Calculated properties

With Boltzmann equation in r2SCAN+U, we obtain for Cs7Cu7O16 (space group #12) (temperature: 300) a mean lattice thermal conductivity in r2SCAN+U at 300 K of 0.68 W/(m K), a lattice thermal conductivity in its worst direction at 300 K by the Boltzmann equation in r2SCAN+U of 0.52 W/(m K) and a ratio of the best direction's lattice thermal conductivity to the worst's at 300 K by the Boltzmann equation in r2SCAN+U of 1.55.
Calculations on tricalcium tungstate (Ca3WO6) (space group #7) (temperature: 300) with Boltzmann equation in r2SCAN+U yield a mean lattice thermal conductivity in r2SCAN+U at 300 K of 2.28 W/(m K), a lattice thermal conductivity in its worst direction at 300 K by the Boltzmann equation in r2SCAN+U of 2.07 W/(m K), a ratio of the best direction's lattice thermal conductivity to the worst's at 300 K by the Boltzmann equation in r2SCAN+U of 1.26, a mean width of the phonons, as a share of their frequency, in r2SCAN+U at 300 K of 3.7 % and a share of the lattice thermal conductivity that is tunnelling between modes at 300 K by the Boltzmann equation in r2SCAN+U of 31.03 %.